First-principles data

crystal & symmetry & functional & remark & result \\
\hline
rhombohedral KSbO3 (potassium metaantimonate) & No. 148 & r²SCAN+rVV10 & - & net magnetic moment 0.00 μB/formula unit \\
monoclinic SiS2 (silicon disulfide) & No. 15 & r²SCAN+rVV10 & - & total spin moment per formula unit 0.00 μB \\
K4LiTlSn3 & Cc & DFT (PBE) & - & total spin moment 0.00 μB per formula unit \\
rhombohedral CsTaF6 (cesium hexafluorotantalate(V)) & No. 148 & HSE06 hybrid DFT & - & total spin moment per formula unit 0.00 μB \\
orthorhombic MgLaMn2Al & No. 22 & HSE12s & doubtful: this method may have relaxed the cell to another structure than the given one; another spin order may be lower & total spin moment per formula unit 9.05 μB \\
orthorhombic Fe14CoNi & No. 65 & r2SCAN meta-GGA & - & net magnetic moment 39.96 μB/formula unit \\
trigonal LaCoNi4H6 & No. 156 & r2SCAN meta-GGA & - & magnetic moment per formula unit 0.00 μB \\
MgNi2Sn & Fm-3m & r2SCAN meta-GGA & - & net moment per formula unit 0.00 μB \\
monoclinic BaSO3 (barium sulfite) & No. 11 & r2SCAN meta-GGA & - & net magnetic moment 0.00 μB/formula unit \\
orthorhombic Mn6Co5Ni & No. 71 & BEEF-vdW & - & magnetic moment per formula unit 25.28 μB \\
cubic Li2CuAs & No. 216 & DFT (PBE) & - & net moment per formula unit 0.00 μB \\
Rb4TeO5 & I4 & r²SCANh & - & net magnetic moment 0.00 μB/formula unit \\